Simulation summary

With r²SCAN+D3(BJ), we obtain for a neutral Cd vacancy in CdIn2S2Se2 (C2) (35-atom cell) a net spin magnetisation per cell of 2 μB and a highest spin moment of any atom of 0.400 μB.
With HSE06 hybrid DFT, we obtain for Ni6PdCo2 (C2/m) (remark: doubtful: the cell isn't fully relaxed) a computed Eg of 0.00 eV.
Calculations on R3m InGaZnO4(11-20) on Fm-3m Ar(111) with r²SCAN+rVV10 with HSE06 band edges yield a VBO (film − the substrate) of 3.99 eV and a CBO (film − the substrate) of -3.43 eV.
Calculations on YScNb2Ge2 (P4mm) with r2SCAN meta-GGA yield an unscreened plasma frequency of 3.50 eV, a √⟨v_F²⟩ of 5.19 ×10⁵ m/s, a product of resistivity and mean free path of 22.8 ×10⁻¹⁶ Ω m², a lowest free-carrier plasma energy of 2.37 eV, a largest intraband plasma frequency of 3.95 eV and a product of resistivity and electron mean free path along the most favourable axis of 18.9 ×10⁻¹⁶ Ω m².
Calculations on MnK2Si4O10 (P-1) with r²SCAN+U yield a m*_DOS (electrons) of 0.32 m_e, an effective density of states in the conduction band at 300 K of 4.6e+18 cm^-3, an energy offset of the next same-spin conduction band of 1.73 eV, an energy distance to the bottom of the conduction band of opposite spin of 0.14 eV, an effective hole mass of 29 m_e and a density of states effective mass of holes of 8.0 m_e.
With r²SCAN+U, we obtain for KNiC2O6 (R-3) an O 2p orbital occupancy per atom of 4.8 and a centre of gravity of the occupied O 2p states with respect to the Fermi energy of -3.57 eV.
With r2SCAN meta-GGA, we obtain for Re3WC2 (P3m1) a mass density of 18.07 g/cc, a ΔE vs. competing phases of 61 meV/atom, an E_coh of 7.68 eV atom⁻¹ and a total density of states (TDOS) at EF of 0.33 per eV per atom.
With r2SCAN meta-GGA, we obtain for InCdLiO3 (P21/m) a splitting of the top two valence bands of 0.00 eV.